According to PBEsol, orthorhombic NbVO₄ (Pmma) has a unit cell volume of 211.0 Å³ and a number of atoms in the cell of 12.
According to optB88-vdW, LiTiRhPb (F-43m) has a unit cell volume of 268.0 Å³, a number of atoms in the cell of 16 and a volume per atom of 16.75 Å³.
At the PET-MAD-S 1.6+D3(BJ) (machine-learned potential) level, triclinic Zn₄SeS₃Br₄ (P1) shows a unit cell volume of 291.8 Å³ and a number of formula units Z of 1.
According to r²SCAN+rVV10, monoclinic C₈H₆BrN₃S (P2₁/c) has a unit cell volume of 875.5 Å³ and a number of formula units Z of 4.
At the PBEsol level, AuBiOSe (P4/nmm) shows a unit cell volume (Z = 2) of 147.9 Å³ and a volume per atom of 18.49 Å³.
According to r²SCAN+U+rVV10, rhombohedral VFeO₃ (R3̄) has a unit cell volume (hexagonal axes) of 301.8 Å³ and a number of formula units Z of 6.
According to CHGNet 0.3.0 (machine-learned potential), tetragonal Cu₂UGe₂ (I4/mmm) has a unit cell volume of 168.9 Å³ and a number of formula units Z of 2.
According to PBEsol, tetragonal MgK₂Cl₄ (I4/mmm) has a unit cell volume (14 atoms) of 373.8 Å³ and a volume per atom of 26.70 Å³.
According to r²SCAN, rhombohedral Sc₂PS (R3̄m) has a unit cell volume (hexagonal axes) of 219.6 Å³ and a number of formula units Z of 3.
At the PBEsol level, Ga3As2Sb (Cm) shows a unit cell volume of 589.8 Å³ and a number of formula units Z of 4.
According to SCAN+rVV10, cubic RuNb₃ (Pm3̄n) has a unit cell volume of 134.0 Å³, a number of atoms in the cell of 8 and a volume per atom of 16.75 Å³.
According to r²SCAN, rhombohedral SnZnAsSb (R3m) has a unit cell volume (hexagonal axes) of 339.6 Å³ and a number of atoms in the cell of 12.
According to r²SCAN, CoGeO4 (P-421m) has a unit cell volume of 107.3 Å³ and a number of formula units Z of 2.
According to PBEsol, Pr2SnGe2 (P4/mbm) has a unit cell volume (Z = 2) of 237.4 Å³.
At the rVV10 level, monoclinic MgSrF₄ (P2₁) shows a unit cell volume (Z = 12) of 972.7 Å³ and a volume per atom of 13.51 Å³.
According to PBEsol, cubic Pb₂TiCaO₆ (F4̄3m) has a unit cell volume of 529.4 Å³ and a number of formula units Z of 4.
According to PBEsol, orthorhombic InScYN₃ (Imm2) has a unit cell volume (Z = 2) of 151.8 Å³ and a volume per atom of 12.65 Å³.
At the SevenNet-l3i5 (machine-learned potential) level, AgInS2 (Pmn21) shows a unit cell volume of 206.4 Å³, a number of formula units Z of 2 and a volume per atom of 25.80 Å³.
According to PBEsol, 4H-SrMnO3 (P63/mmc) (remark: not the ground state) has a unit cell volume of 230.7 Å³ and a number of atoms in the cell of 20.
At the PET-MAD-S 1.6+D3(BJ) (machine-learned potential) level, Rb2PdCl3I (Amm2) shows a unit cell volume of 469.3 Å³ and a number of atoms in the cell of 14.
At the r²SCAN level, triclinic Ga₃AlCu₄Se₂Te₆ (P1) shows a unit cell volume of 416.1 Å³, a number of formula units Z of 1 and a volume per atom of 26.01 Å³.
According to HSE06, antiperovskite AlGd₃C has a unit cell volume (Z = 1) of 121.7 Å³.
At the B3LYP level, rhombohedral WSn₁₅Ca₁₆O₄₈ (R3) shows a unit cell volume (hexagonal axes, Z = 3) of 3283 Å³.
According to PBE, orthorhombic CrNbP (Pnma) has a unit cell volume of 163.4 Å³ and a number of atoms in the cell of 12.
At the r²SCAN level, orthorhombic PtNi (Pmma) shows a unit cell volume (Z = 2) of 52.64 Å³.
At the PET-MAD-S 1.6 (machine-learned potential) level, face-centered cubic Ba shows a unit cell volume of 261.3 Å³, a number of atoms in the cell of 4 and a volume per atom of 65.33 Å³.
At the r²SCAN level, tetragonal IrFe₃ (P4/mmm) shows a unit cell volume of 50.68 Å³, a number of formula units Z of 1 and a volume per atom of 12.67 Å³.
According to r²SCAN+U, orthorhombic MoLiO₂ (Cmc2₁) has a unit cell volume of 177.3 Å³ and a number of atoms in the cell of 16.
According to r²SCAN, Hf7AsO16 (P1) has a unit cell volume of 536.2 Å³, a number of atoms in the cell of 48 and a volume per atom of 11.17 Å³.
At the r²SCAN+rVV10 level, rhombohedral Al₇Sb₃Te₇ (R3) shows a unit cell volume (hexagonal axes) of 3340 Å³, a number of formula units Z of 6 and a volume per atom of 32.75 Å³.
At the r²SCAN level, rhombohedral ZrTh₂CsAs₄ (R3̄m) shows a unit cell volume (hexagonal axes) of 702.5 Å³ and a number of formula units Z of 3.
According to SevenNet-l3i5 (machine-learned potential), trigonal Mo₂B (P3̄1m) has a unit cell volume of 116.8 Å³, a number of atoms in the cell of 9 and a volume per atom of 12.98 Å³.